{"formula": "tetragonal Bi2O2Te(103)/cubic InP(110) interface", "xc": "r²SCAN+rVV10", "work of separation [J m⁻²]": 0.68, "smallest cross-interface atomic separation [angstrom]": 2.22}
{"formula": "cubic GaP(110)/tetragonal Ga2Te5(101) interface", "xc": "r²SCAN+rVV10", "work of separation [J m⁻²]": 0.91, "smallest cross-interface atomic separation [angstrom]": 2.37, "interface dipole potential [eV]": 0.11}
{"formula": "fcc Cu(100)/triclinic HfZrO4(001) [baddeleyite (001)] interface", "xc": "r²SCAN+rVV10", "remark": "this method failed a lab check: work of separation", "work of separation [J m⁻²]": 1.30}
{"formula": "Au(001) on Ga2O3(010) (β-gallia structure)", "xc": "r²SCAN+rVV10", "remark": "this method failed a lab check: a work of adhesion's change between two substrates", "work of separation [J m⁻²]": 1.27, "work of adhesion (lesser of the work of separation and twice the metal surface energy) [J m⁻²]": 1.27, "contact angle θ [°]": 95}
{"formula": "Cu(001)/tungsten carbide-structured MoC(10−10) stack", "xc": "r²SCAN+rVV10", "work of separation [J m⁻²]": 3.64, "work of adhesion (lesser of the work of separation and twice the metal surface energy) [J m⁻²]": 3.64, "contact angle θ [°]": 37, "interface spacing [angstrom]": 1.61}
{"formula": "zinc-blende BN(110)/hexagonal MoSe2(0001) interface", "xc": "r²SCAN+rVV10", "work of separation [J m⁻²]": 0.33, "smallest cross-interface atomic separation [angstrom]": 3.25, "interface dipole potential [eV]": -0.01}
{"formula": "rhombohedral Al2O3(0001)/trigonal CaMg2Sb2(0001) interface", "xc": "r²SCAN+rVV10", "work of separation [J m⁻²]": 2.36, "smallest cross-interface atomic separation [angstrom]": 2.21, "interface dipole potential [eV]": -1.28}
{"formula": "rhombohedral CaCN2(01-12)/t-HfO2(100) interface, coincidence cell 2", "xc": "r²SCAN+rVV10", "work of separation [J m⁻²]": 2.03, "smallest cross-interface atomic separation [angstrom]": 2.24, "interface dipole potential [eV]": -0.0750}
{"formula": "face-centered cubic Rh(110)/ε-Cu15Si4(110) interface", "xc": "r²SCAN+rVV10", "work of separation [J m⁻²]": 4.56, "smallest cross-interface atomic separation [angstrom]": 2.26, "contact potential difference (CPD) [eV]": 0.04}
{"formula": "Im-3m Na(100) on Fm-3m NdSb(100)", "xc": "r²SCAN+rVV10", "work of separation [J m⁻²]": 0.617, "smallest cross-interface atomic separation [angstrom]": 3.07, "contact potential difference (CPD) [eV]": -1.27}
{"formula": "hexagonal NbAu2(10-10)/monoclinic SrAl4O7(100) interface", "xc": "r²SCAN+rVV10", "remark": "this method failed a lab check: work of separation", "work of separation [J m⁻²]": 2.13}
{"formula": "face-centered cubic Pt(100)/tetragonal Hf2Ge(211) interface, coincidence cell 2", "xc": "r²SCAN+rVV10", "work of separation [J m⁻²]": 5.55, "smallest cross-interface atomic separation [angstrom]": 2.37, "contact potential difference (CPD) [eV]": 1.60}
{"formula": "cubic SrMg(100)/B1 LiF(100) interface", "xc": "r²SCAN+rVV10", "remark": "this method failed a lab check: work of separation", "work of separation [J m⁻²]": 0.278}
{"formula": "tetragonal CuAl2(211)/cubic YSb(100) interface", "xc": "r²SCAN+rVV10", "work of separation [J m⁻²]": 1.30, "smallest cross-interface atomic separation [angstrom]": 2.57, "contact potential difference (CPD) [eV]": 0.149}
{"formula": "Fm-3m Au(111) on Pnma SnS(100)", "xc": "r²SCAN+rVV10", "remark": "this method failed a lab check: work of separation", "work of separation [J m⁻²]": 0.940}
{"formula": "P-6m2 MoP(10-11) on P63/mmc BN(0001)", "xc": "r²SCAN+rVV10", "remark": "this method failed a lab check: work of separation", "work of separation [J m⁻²]": 0.550}
{"formula": "Cd(0001)/rock salt-structured TaC(110) stack", "xc": "r²SCAN+rVV10", "work of separation [J m⁻²]": 2.24, "work of adhesion (lesser of the work of separation and twice the metal surface energy) [J m⁻²]": 0.919, "contact angle θ [°]": 0, "interface spacing [angstrom]": 2.37}
{"formula": "Sn(100)/rock salt-structured TiC(001) stack", "xc": "r²SCAN+rVV10", "work of separation [J m⁻²]": 1.56, "work of adhesion (lesser of the work of separation and twice the metal surface energy) [J m⁻²]": 1.19, "contact angle θ [°]": 0, "interface spacing [angstrom]": 2.32}
{"formula": "cubic RhSi(110)/tetragonal TmOI(001) interface", "xc": "r²SCAN+rVV10", "remark": "this method failed a lab check: work of separation", "work of separation [J m⁻²]": 0.27}
{"formula": "face-centered cubic Pd(111)/body-centered cubic Ta(110) interface", "xc": "r²SCAN+rVV10", "work of separation [J m⁻²]": 5.53, "smallest cross-interface atomic separation [angstrom]": 2.46, "contact potential difference (CPD) [eV]": 0.41}
{"formula": "P63/mmc WSe2(0001) on C2/c Ta2O5(100)", "xc": "r²SCAN+rVV10", "work of separation [J m⁻²]": 0.40, "smallest cross-interface atomic separation [angstrom]": 3.08, "interface dipole potential [eV]": -0.15}
{"formula": "Pm-3m ScPd3(111) on C2/m Pt3Si(11-1)", "xc": "r²SCAN+rVV10", "work of separation [J m⁻²]": 3.98, "smallest cross-interface atomic separation [angstrom]": 2.40, "contact potential difference (CPD) [eV]": -0.94}
{"formula": "bct In(101)/trigonal Sb2Te(0001) interface", "xc": "r²SCAN+rVV10", "work of separation [J m⁻²]": 0.536, "smallest cross-interface atomic separation [angstrom]": 3.05, "contact potential difference (CPD) [eV]": -0.318}
{"formula": "cubic VN(100)/orthorhombic PbBr2(100) interface", "xc": "r²SCAN+rVV10", "remark": "this method failed a lab check: work of separation", "work of separation [J m⁻²]": 0.599}